intermetallic CaAgSn2 (space group I4/mmm, tetragonal) | DFT-r2SCAN | color coordinate L* 89 | CIELAB a* 1 | CIELAB b* 0.00 | C* value in CIELAB color space 1
intermetallic MgNi4Bi (space group F-43m, cubic) | DFT-r2SCAN | color coordinate L* 81 | CIELAB a* 2 | CIELAB b* 6 | C* value in CIELAB color space 6
intermetallic Pd5AlSn (space group P4/mmm, tetragonal) | DFT-r2SCAN | color coordinate L* 81 | CIELAB a* 1 | CIELAB b* 3 | C* value in CIELAB color space 4
MgNiIrAl (space group F-43m) | DFT-r2SCAN | color coordinate L* 80 | CIELAB a* 2 | CIELAB b* 6 | C* value in CIELAB color space 6
intermetallic NiRh2Zn4 (space group I4/mmm, tetragonal) | DFT-r2SCAN | color coordinate L* 82 | CIELAB a* -2 | CIELAB b* 6 | C* value in CIELAB color space 6
calcium cobalt palladium nitride (Ca2CoPdN) (space group P4/mmm, tetragonal) | DFT-r2SCAN | color coordinate L* 73 | CIELAB a* 5 | CIELAB b* -4 | C* value in CIELAB color space 6
iron zinc carbide (Fe2ZnC) (space group R3m, rhombohedral) | DFT-r2SCAN | color coordinate L* 76 | CIELAB a* 3 | CIELAB b* 3 | C* value in CIELAB color space 5
MgZr5Ru4 (space group P4/mmm) | DFT-r2SCAN | color coordinate L* 77 | CIELAB a* 1 | CIELAB b* 4 | C* value in CIELAB color space 5
infinite-layer LaNiO2 | r²SCAN+U | color coordinate L* 50 | CIELAB a* 1 | CIELAB b* -7 | C* value in CIELAB color space 7
B2CaO6Sc (space group R-3, rhombohedral) | DFT-r2SCAN | color coordinate L* 25 | CIELAB a* 10 | CIELAB b* 3 | C* value in CIELAB color space 10
ZrRhPdGa (space group I-4m2) | DFT-r2SCAN | color coordinate L* 78 | CIELAB a* -2 | CIELAB b* 1 | C* value in CIELAB color space 2
YTiN2 (space group R-3m) | DFT-r2SCAN | color coordinate L* 50 | CIELAB a* 3 | CIELAB b* -3 | C* value in CIELAB color space 4
intermetallic YScNiCu (space group F-43m, cubic) | DFT-r2SCAN | color coordinate L* 73 | CIELAB a* -6 | CIELAB b* 3 | C* value in CIELAB color space 7
intermetallic NbFe4Ru (space group F-43m, cubic) | DFT-r2SCAN | color coordinate L* 83 | CIELAB a* -3 | CIELAB b* 3 | C* value in CIELAB color space 4
intermetallic YCo3Al2 (space group P6/mmm, hexagonal) | DFT-r2SCAN | color coordinate L* 78 | CIELAB a* 0.00 | CIELAB b* 5 | C* value in CIELAB color space 5
intermetallic Zr2PdPt5 (space group Pbam, orthorhombic) | DFT-r2SCAN | color coordinate L* 81 | CIELAB a* 1 | CIELAB b* -2 | C* value in CIELAB color space 3
Sr2Au3Ga4Bi (space group P-4m2) | DFT-r2SCAN | color coordinate L* 80 | CIELAB a* 2 | CIELAB b* 2 | C* value in CIELAB color space 2
intermetallic CaZn9Al2 (space group I41/amd, tetragonal) | DFT-r2SCAN | color coordinate L* 89 | CIELAB a* 0.00 | CIELAB b* -1 | C* value in CIELAB color space 1
Pt9Al2Sb (space group P4/mmm) | DFT-r2SCAN | color coordinate L* 83 | CIELAB a* -2 | CIELAB b* 1 | C* value in CIELAB color space 2
ytterbium germanide (Yb3Ge5) (space group P-62m, hexagonal) | DFT-r2SCAN | color coordinate L* 80 | CIELAB a* -7 | CIELAB b* 3 | C* value in CIELAB color space 7
intermetallic MgAu7 (space group Fm-3m, cubic) | DFT-r2SCAN | color coordinate L* 84 | CIELAB a* 17 | CIELAB b* 19 | C* value in CIELAB color space 25
Sc4Pt2Ag (space group R-3m) | DFT-r2SCAN | color coordinate L* 68 | CIELAB a* 10 | CIELAB b* 7 | C* value in CIELAB color space 12
intermetallic LaYSc2 (space group Fm-3m, cubic) | DFT-r2SCAN | color coordinate L* 73 | CIELAB a* 6 | CIELAB b* -3 | C* value in CIELAB color space 6
intermetallic BaCaMg2In2 (space group P-3m1, trigonal) | DFT-r2SCAN | color coordinate L* 76 | CIELAB a* 4 | CIELAB b* -2 | C* value in CIELAB color space 5